Sm₂Mn₃Sb₄S₁₂ (#2) by r2SCAN meta-GGA => Mn spin moment magnitude (with SOC, without 4f moments) 4.24 Bohr magnetons, net spin magnetic moment with spin-orbit coupling, excluding 4f moments 0.06 μB per formula unit